crystal & space group & theory & remark & energy of mixing from Ba2CdSb2 and Sr2CdSb2 in the Cmc21 structure [meV/atom] \\
\hline
BaSrCdSb$_{2}$ & Cm & SCAN & doubtful: it includes the strain energy of another functional's geometry & 4.868 \\